{"compound": "CaPdNiP2", "space_group": "I-4m2", "method": "PBEsol+DMFT", "electronic heat capacity coefficient [mJ/(mol K²)]": 5.900}